Calculated properties

- Rb2TiP2 [Ibam]: r2SCAN+rVV10 ΔEf -0.81 eV atom⁻¹